1. Au7 Rh1 (Fm-3m): r²SCAN average net Bader charge per Rh atom 0.10 e, average net Bader charge per Au atom -0.01 e
2. In0.5Ga0.5P/AlAs on In0.5Ga0.5P(001): HSE06 + SOC ΔEc (AlAs relative to In0.5Ga0.5P) -0.0355 eV, ΔEv (In0.5Ga0.5P relative to AlAs) 0.0843 eV, computed bandgap of In0.5Ga0.5P 1.94 eV, computed bandgap of AlAs 1.98 eV
3. a-Si0.71Al0.19La0.1OxNy (N/(N+O) = 0.36): r2SCAN+rVV10 (remark: a learned potential made the glass) density ρ 3.261 g/cm³, modulus of elasticity in tension 128.867 GPa, average cation CN 4.345, mean bond length 1.848 angstrom, formation energy -2.342 eV per atom
4. SrAgTeF (P4/nmm): r2SCAN + SOC S (undoped, 900 K) -446 uV/K
5. Al1 S3 Y4 (I4/mmm), on the lattice of Y4InS3: r²SCAN compression modulus 69 GPa
6. CsAgTiO3 (C2/c): r²SCAN distance between the nearest titanium and oxygen atoms 1.72 angstrom, distance between the nearest silver and oxygen atoms 2.08 angstrom, distance between the nearest cesium and oxygen atoms 2.95 angstrom
7. GdBiO4 (P21/c): r2SCAN shifted to the HSE06 gap refractive index at 589 nm at 40° to the c axis 2.40, real part of the refractive index for E ∥ b at 589 nm 2.41, refractive index for 589 nm light polarised at an angle of 47° to the a-axis 2.51
8. Co1 Cr1 Fe2 (I-4m2): MACE-MPA-0 (machine-learned potential) second-order elastic constant C44 126.3 GPa, polycrystalline Poisson's ratio ν (Hill average) 0.293
9. chalcopyrite CuAlTe2: HSE (remark: without LO-TO splitting) highest-frequency Γ mode without LO–TO splitting 324 1/cm
10. Nb7 Ti1 (I4/mmm), (1 0 0) surface, 6.9 Å film: AM05 DOS within ~0.2 eV of EF 1.463 states/eV per atom
11. rhombohedral MoS2(0001) contacted by cubic LaSb(100): r2SCAN+rVV10 with HSE06 band edges (remark: this method failed a lab check: a barrier's change between two metals on one substrate) Schottky barrier Φn 0.297 eV, Schottky barrier Φp 1.11 eV
12. amorphous Zn63In37 oxide: r2SCAN+rVV10 (remark: a learned potential made the glass) ⟨Z*⟩ of In 3.15 e, ⟨Z*⟩ of O -2.10 e, ⟨Z*⟩ of Zn 2.10 e